{"compound": "monoclinic NiTeI2", "space_group": "#11", "method": "r²SCAN+U+rVV10", "me* [m_e]": 0.79}
{"compound": "rhombohedral Li2CaMgCl6", "space_group": "#146", "method": "r²SCAN shifted to the HSE06 gap", "direct absorption onset at α = 1 μm⁻¹ [eV]": 7.13, "computed offset of the absorption onset above the band gap [eV]": 0.05, "direct absorption onset at α = 10 μm⁻¹ [eV]": 7.42, "589 nm absorption coefficient due to k-conserving transitions [per μm]": 0.00, "ideal PCE at 0.5 μm absorber thickness (direct transitions only) [%]": 0.0}
{"compound": "wurtzite magnesium selenide", "method": "r²SCAN+rVV10 and r²SCAN", "single-crystal elastic constant C11 [GPa]": 75.3, "single-crystal elastic constant C12 [GPa]": 42.9, "single-crystal elastic constant C13 [GPa]": 36.4, "single-crystal elastic constant C33 [GPa]": 77.1, "single-crystal elastic constant C44 [GPa]": 15.4}
{"compound": "Sr3LaRhO6", "space_group": "R-3c", "method": "r2SCAN", "Vzz at the Sr nucleus [×10²¹ V/m²]": -6.18, "EFG asymmetry parameter η at the Sr site": 0.52, "modulus of the strontium nuclear quadrupole coupling e²Qq/h [MHz]": 45.6, "highest zero-field quadrupole resonance frequency of the Sr nuclei [MHz]": 7.43, "Vzz at the La nucleus [×10²¹ V/m²]": -38.5, "EFG asymmetry parameter η at the La site": 0.00}
{"compound": "trigonal HfRh3Zn2", "space_group": "#164", "method": "r2SCAN", "hafnium 5d occupation number per atom": 2.9, "DOS-weighted average of E − EF over occupied Hf 5d states [eV]": -3.32, "rhodium 4d occupation number per atom": 8.6, "DOS-weighted average of E − EF over occupied Rh 4d states [eV]": -2.52, "zinc 3d occupation number per atom": 10, "DOS-weighted average of E − EF over occupied Zn 3d states [eV]": -7.00}
{"compound": "orthorhombic MgAu2HfO4", "space_group": "#57", "method": "r2SCAN", "net magnetic moment μ [μB per atom]": 0.0}
{"compound": "triclinic C22H24N2NiO8", "space_group": "#2", "method": "r²SCAN+rVV10", "N atomic magnetic moment μ(N) [μB]": 0.04, "Ni atomic magnetic moment μ(Ni) [μB]": 1.67}
{"compound": "orthorhombic strontium tantalum oxynitride", "space_group": "#46", "method": "HSE06", "computed VBM–CBM gap [eV]": 1.9, "lab value": "SrTaO2N (perovskite, I4/mcm): optical gap = 2.1 eV (powder, from absorption onset wavelength, diffuse reflectance)"}
{"compound": "orthorhombic Mg2CdS3", "space_group": "#43", "system": "interstitial S", "method": "r²SCAN with HSE06 band edges", "zero-phonon transition energy for electron capture by the q = +1 defect [eV]": 2.92, "lattice relaxation energy for electron capture by the +1 charge state [eV]": 0.48, "average phonon energy ⟨ħω⟩ for electron trapping at a defect of charge +1 [meV]": 39, "Huang–Rhys factor (lower bound) for electron capture in the +1 charge state": 12.3, "classical barrier for nonradiative electron capture in the +1 charge state [eV]": 3.15, "emission peak energy for radiative electron capture in charge state +1 [eV]": 2.45}
{"compound": "Ti3InN (100) [Pm-3m]/InSb (100) [F-43m]", "method": "r²SCAN+rVV10", "d_min (film–substrate) [Å]": 2.74, "interface dipole Δ [eV]": -0.601}
{"compound": "CaCl2 (100) [Pnnm] grown on BaO2 (110) [I4/mmm]", "method": "r²SCAN+rVV10 with HSE06 band edges", "valence band lineup (film measured from the substrate) [eV]": -2.56, "conduction band lineup (film measured from the substrate) [eV]": 0.623}
{"compound": "tetragonal Hf2FeGa", "space_group": "#123", "method": "r2SCAN", "average Bader volume of Hf [Å3]": 15.3, "average Bader volume of Fe [Å3]": 17.4, "average Bader volume of Ga [Å3]": 20.4}
{"compound": "wurtzite aluminum nitride", "system": "pair made of a Be substitutional on Al and a Be substitutional on Al", "method": "HSE06", "remark": "the host may rearrange around Be_Al–Be_Al(+1)", "(1+/1-) CTL above the VBM [eV]": 0.89, "(1+/1-) CTL below the CBM [eV]": 4.71}
{"compound": "cubic BAs", "space_group": "F-43m", "system": "Pt substituting for B, 1 in 27", "method": "mBEEF", "computed largest gap near EF [eV]": 0.273, "computed E_gap (HOMO-LUMO) [eV]": 0.000, "lab value": "undoped BAs (zincblende, F-43m): band gap = 1.82 eV"}
{"compound": "CdHgS2", "space_group": "R-3m", "system": "(10-10) surface, 5.9 Å film", "method": "PBEsol", "CBM depth below vacuum [eV]": 4.1}
{"compound": "K3V(PO4)2", "space_group": "P-3m1", "method": "r²SCAN+U", "E_hull [meV per atom]": 16, "mass per unit volume [g cm⁻³]": 3.15}
{"compound": "Ba3MgUS6", "space_group": "R-3c", "method": "r²SCAN+rVV10", "E_hull [meV per atom]": 0.0, "cohesion energy [eV per atom]": 5.20, "mass per unit volume [g cm⁻³]": 5.01, "energy of formation including the spin-orbit interaction [eV per atom]": -2.190}
{"compound": "trigonal ScAlTeO6", "space_group": "#163", "system": "Mg substitutional on Sc", "method": "r²SCAN with HSE06 band edges", "remark": "further charges may be stable", "300 K emission peak width (FWHM) for capture of a CBM electron by the 0 charge state [eV]": 0.73}
{"compound": "tetragonal HfZrZnIn", "space_group": "#99", "method": "PBEsol", "electronic density of states near the Fermi level (within about 0.2 eV) [states/eV per atom]": 0.826, "mean carrier speed at the Fermi energy [10⁵ m/s]": 3.148, "G_Hill [GPa]": 49.30, "polycrystalline Young's modulus (Hill) [GPa]": 128.7, "elastic stiffness c11 [GPa]": 155.9, "elastic stiffness c12 [GPa]": 86.36}
{"compound": "monoclinic RbTl2UBr8", "space_group": "#10", "method": "HSE06", "computed VBM–CBM gap [eV]": 1.6}
{"compound": "Na4BiPu3S8", "space_group": "R-3m", "system": "at 300 K", "method": "r2SCAN", "κL along a [W m⁻¹ K⁻¹]": 2.6, "lattice thermal conductivity κl in the b direction [W m⁻¹ K⁻¹]": 2.6, "κ_lat (c axis) [W m⁻¹ K⁻¹]": 1.5}
{"compound": "orthorhombic cobalt phosphosulfide", "space_group": "#61", "method": "HSE06 with spin–orbit coupling", "Seebeck coefficient S of the undoped material at 900 K [μV/K]": 526}
{"compound": "TlCrBrCl2", "space_group": "P4/mmm", "method": "r²SCAN+U+rVV10", "magnetization [T]": 0.37, "spin polarization of the density of states at the Fermi level [%]": 100}
{"compound": "monoclinic Au2SbS2", "space_group": "#12", "method": "HSE06", "computed Eg^dir [eV]": 1.63, "computed Eg (with SOC) [eV]": 1.18, "computed lowest direct energy gap with spin–orbit effects [eV]": 1.63}
{"compound": "C26H32N2", "space_group": "P-1", "method": "r²SCAN+rVV10", "closest C–H contact distance [Å]": 1.08, "dNN(C–C) [Å]": 1.37, "closest C–N contact distance [Å]": 1.42}
{"compound": "rhombohedral La6Ir2PtNi", "space_group": "#146", "system": "neutral H interstitial defect, 30-atom cell, from the pure elements", "method": "optB88-vdW", "remark": "doubtful: it includes the strain energy of another functional's geometry", "E_f [eV]": -0.8}
{"compound": "rhombohedral Na2H6GeO6", "space_group": "#148", "method": "SevenNet-l3i5 (machine-learned potential)", "remark": "doubtful: it relaxed to a cell whose proportions differ from the given one's by over 8%", "lowest zone-center optical phonon frequency (negative if imaginary) [cm-1]": 125.8}
{"compound": "monoclinic TlAu3O6", "space_group": "#12", "method": "r²SCAN+rVV10 shifted to the HSE06 gap", "principal refractive index at 589 nm (axis inclined 29° to c)": 2.25, "b-axis refractive index at 589 nm": 2.92, "n (λ = 589 nm, E at 41° to a)": 2.98}
{"compound": "InMo4Se8", "space_group": "F-43m", "method": "r2SCAN", "hole effective density of states (Nv) at 300 K [per cm³]": 5.5e+20, "spacing between the uppermost valence band and the next one of like spin [eV]": 0.03, "separation of the valence-band edges of the two spin channels [eV]": 0.09}
{"compound": "La2Bi", "space_group": "I4/mmm", "method": "r²SCAN+rVV10", "vibrational Helmholtz free energy at 50 K [meV per atom]": 14, "vibrational Helmholtz free energy at 100 K [meV per atom]": 5, "vibrational Helmholtz free energy at 200 K [meV per atom]": -29, "vibrational Helmholtz free energy at 298 K [meV per atom]": -74, "vibrational Helmholtz free energy at 600 K [meV per atom]": -259, "vibrational Helmholtz free energy at 1000 K [meV per atom]": -564}
{"compound": "cubic TiVCoAl", "space_group": "#216", "method": "LDA", "maximum site-projected spin moment [μB]": 1.907}
{"compound": "BaAgSb (10-10) [P63/mmc] grown on Mg3NF3 (100) [Pm-3m]", "method": "r²SCAN+rVV10 with HSE06 band edges", "valence band lineup (film measured from the substrate) [eV]": 3.25, "conduction band lineup (film measured from the substrate) [eV]": -1.88}